{"compound": "Mn2Fe3Sb(PO4)6", "space_group": "R3, No. 146", "method": "r²SCAN+U shifted to the HSE06 gap", "refractive index at 589 nm (across c)": 1.77, "refractive index at 589 nm (along c)": 1.80}
{"compound": "MgNiF5", "space_group": "C2/c, No. 15", "method": "r²SCAN+U shifted to the HSE06 gap", "refractive index at 589 nm (along c)": 1.50, "refractive index at 589 nm (perpendicular to the bc plane)": 1.65, "refractive index at 589 nm (along b)": 1.67}
{"compound": "Mg2Nb2O7", "space_group": "C2/m, No. 12", "method": "r²SCAN shifted to the HSE06 gap", "refractive index at 589 nm (at 32° from a)": 1.89, "refractive index at 589 nm (at 20° from c)": 1.93, "refractive index at 589 nm (along b)": 1.98}
{"compound": "ZnTeO4", "space_group": "Pnc2", "method": "r²SCAN shifted to the HSE06 gap", "refractive index at 589 nm (along a)": 2.12, "refractive index at 589 nm (along b)": 2.11, "refractive index at 589 nm (along c)": 2.09}
{"compound": "CsHgScBr6", "space_group": "P312, No. 149", "method": "r²SCAN+rVV10 shifted to the HSE06 gap", "refractive index at 589 nm (across c)": 1.96, "refractive index at 589 nm (along c)": 1.89}
{"compound": "SrMnInCl5", "space_group": "C2/c, No. 15", "method": "r²SCAN+U+rVV10 shifted to the HSE06 gap", "refractive index at 589 nm (at 4° from c)": 1.78, "refractive index at 589 nm (nearly perpendicular to the bc plane)": 1.81, "refractive index at 589 nm (along b)": 1.83}
{"compound": "TiC2N6H12F6", "space_group": "C2/m, No. 12", "method": "r²SCAN+rVV10 shifted to the HSE06 gap", "refractive index at 589 nm (perpendicular to the ab plane)": 1.46, "refractive index at 589 nm (along a)": 1.60, "refractive index at 589 nm (along b)": 1.60}
{"compound": "Ba2TcF8", "space_group": "C2/m, No. 12", "method": "r²SCAN shifted to the HSE06 gap", "refractive index at 589 nm (along b)": 1.51, "refractive index at 589 nm (at 30° from c)": 1.53, "refractive index at 589 nm (at 10° from a)": 1.55}
{"compound": "RbKAgH3", "space_group": "P21/m, No. 11", "method": "r²SCAN shifted to the HSE06 gap", "refractive index at 589 nm (perpendicular to the ab plane)": 1.74, "refractive index at 589 nm (along a)": 1.88, "refractive index at 589 nm (along b)": 1.89}
{"compound": "Mn2FeAlO6", "space_group": "P1", "method": "r²SCAN+U shifted to the HSE06 gap", "refractive index at 589 nm (at 36° from b)": 2.46, "refractive index at 589 nm (at 44° from c)": 2.63, "refractive index at 589 nm (at 18° from a)": 2.96}
{"compound": "C13H6O4S5", "space_group": "Cm", "method": "r²SCAN+rVV10 shifted to the HSE06 gap", "refractive index at 589 nm (at 18° from a)": 1.73, "refractive index at 589 nm (along b)": 2.35, "refractive index at 589 nm (at 46° from c)": 2.49}
{"compound": "CdF2·2H2O", "space_group": "C2/m, No. 12", "method": "r²SCAN+rVV10 shifted to the HSE06 gap", "refractive index at 589 nm (at 37° from c)": 1.47, "refractive index at 589 nm (along b)": 1.51, "refractive index at 589 nm (at 49° from a)": 1.52}
{"compound": "FePSe", "space_group": "P21/c, No. 14", "method": "r²SCAN shifted to the HSE06 gap", "refractive index at 589 nm (at 43° from c)": 4.45, "refractive index at 589 nm (at 20° from a)": 4.59, "refractive index at 589 nm (along b)": 5.05}
{"compound": "BaSrNH", "space_group": "R3m, No. 160", "method": "r²SCAN shifted to the HSE06 gap", "refractive index at 589 nm (across c)": 2.56, "refractive index at 589 nm (along c)": 2.54}
{"compound": "K3CaCr2O8H", "space_group": "C2/m, No. 12", "method": "r²SCAN+U shifted to the HSE06 gap", "refractive index at 589 nm (at 20° from c)": 1.81, "refractive index at 589 nm (at 21° from b)": 1.83, "refractive index at 589 nm (nearly perpendicular to the bc plane)": 1.90}
{"compound": "Ba2UPuO6", "space_group": "I4/m, No. 87", "method": "r²SCAN+U shifted to the HSE06 gap", "refractive index at 589 nm (across c)": 2.23, "refractive index at 589 nm (along c)": 2.25}
{"compound": "GdHBrCl", "space_group": "P-6m2, No. 187", "method": "r²SCAN+rVV10 shifted to the HSE06 gap", "refractive index at 589 nm (across c)": 2.04, "refractive index at 589 nm (along c)": 1.95}
{"compound": "wesselsite (SrCuSi4O10)", "expt.": "refractive index = 1.63 (wesselsite, at 589 nm, in the basal plane), refractive index = 1.59 (wesselsite, at 589 nm, along c)", "method": "r²SCAN shifted to the HSE06 gap", "refractive index at 589 nm (across c)": 1.58, "refractive index at 589 nm (along c)": 1.55}
{"compound": "C7H5Br2O2Re", "space_group": "P21/m, No. 11", "method": "r²SCAN+rVV10 shifted to the HSE06 gap", "refractive index at 589 nm (at 10° from c)": 1.98, "refractive index at 589 nm (at 29° from a)": 2.08, "refractive index at 589 nm (along b)": 2.09}
{"compound": "Ba4BiAsCl2", "space_group": "P2/m, No. 10", "method": "r²SCAN+rVV10 shifted to the HSE06 gap", "refractive index at 589 nm (along b)": 2.66, "refractive index at 589 nm (at 9° from c)": 2.90, "refractive index at 589 nm (nearly perpendicular to the bc plane)": 2.97}
{"compound": "SrUNbO6", "space_group": "P-31c", "method": "r²SCAN+U shifted to the HSE06 gap", "refractive index at 589 nm (across c)": 2.13, "refractive index at 589 nm (along c)": 1.90}
{"compound": "CaBiCoO5", "space_group": "P21/c, No. 14", "method": "r²SCAN+U shifted to the HSE06 gap", "refractive index at 589 nm (nearly perpendicular to the bc plane)": 2.05, "refractive index at 589 nm (at 3° from c)": 2.21, "refractive index at 589 nm (along b)": 2.32}
{"compound": "C10H4Cl6N2", "space_group": "C2/c, No. 15", "method": "r²SCAN+rVV10 shifted to the HSE06 gap", "refractive index at 589 nm (at 27° from a)": 1.70, "refractive index at 589 nm (along b)": 1.91, "refractive index at 589 nm (at 48° from c)": 2.05}
{"compound": "Mg2TaNi3Sb3", "space_group": "Cc", "method": "r²SCAN shifted to the HSE06 gap", "refractive index at 589 nm (at 22° from a)": 3.95, "refractive index at 589 nm (along b)": 4.38, "refractive index at 589 nm (at 41° from c)": 4.35}